Calculated properties

GGA-PBE gives LaAu2 in P6/mmm a density of 11.96 g/cm3, an energy of cohesion of 4.26 eV/atom and a DOS at the Fermi level of 0.80 per eV per atom.